BaISbSr (R3m)
functional: r2SCAN meta-GGA
volume of the unit cell (hexagonal axes, Z = 3): 520.1 Å³

B<sub>2</sub>CLaPt<sub>2</sub> (I4/mmm)
functional: DFT (PBEsol)
volume of the unit cell (12 atoms): 158.7 Å³

BaCo<sub>3</sub>NiO<sub>8</sub> (R-3m)
functional: r2SCAN+U
volume of the unit cell (hexagonal axes): 529.2 Å³
number of atoms in the cell: 39

S<sub>2</sub>Ti (I-42d)
functional: DFT (PBEsol)
volume of the unit cell: 289.0 Å³
number of formula units Z: 4
volume per atom: 24.08 Å³

Al<sub>3</sub>RuTa<sub>2</sub> (R-3m)
functional: N12
volume of the unit cell (hexagonal axes): 269.4 Å³
number of atoms in the cell: 18

In<sub>2</sub>Te<sub>3</sub> (R-3m)
functional: vdW-DF-cx
volume of the unit cell (hexagonal axes, Z = 3): 463.5 Å³

O<sub>19</sub>Ta<sub>7</sub>Y (P-6c2)
functional: HSE06 hybrid DFT
volume of the unit cell: 662.0 Å³
number of formula units Z: 2

A-site-ordered perovskite YCu3Mn4O12 (Im-3)
functional: r2SCAN meta-GGA
volume of the unit cell: 378.4 Å³
number of formula units Z: 2

KNO<sub>2</sub> (Imm2)
functional: Hartree-Fock
volume of the unit cell: 159.1 Å³
number of atoms in the cell: 8

CS<sub>2</sub>Ti<sub>6</sub> (C2/m)
functional: r2SCAN meta-GGA
volume of the unit cell: 248.4 Å³
number of formula units Z: 2
volume per atom: 13.80 Å³

Ga<sub>3</sub>VZn<sub>3</sub> (R-3m)
functional: r2SCAN meta-GGA
volume of the unit cell (hexagonal axes): 326.4 Å³
number of formula units Z: 3

GaHf<sub>3</sub>N (Cmcm)
functional: DFT (PBEsol)
volume of the unit cell (Z = 4): 320.6 Å³
volume per atom: 16.03 Å³

OSn (Pmn2<sub>1</sub>)
functional: r2SCAN+rVV10
volume of the unit cell (4 atoms): 76.08 Å³

Nb<sub>2</sub>O<sub>15</sub>Pb<sub>2</sub>Se<sub>4</sub> (C2/c)
functional: r2SCAN+D3
volume of the unit cell: 1421 Å³
number of atoms in the cell: 92

CuSnTe<sub>3</sub>Tl (P2<sub>1</sub>/m)
functional: r2SCAN meta-GGA
volume of the unit cell (12 atoms): 368.5 Å³
volume per atom: 30.70 Å³

AlInP<sub>2</sub>Ti<sub>4</sub> (P-6m2)
functional: MACE-MPA-0 (machine-learned potential)
volume of the unit cell: 139.5 Å³
number of formula units Z: 1